With RPBE, we obtain for KMgBi (space group P4/nmm) a cell volume (6 atoms) of 218.6 Å³.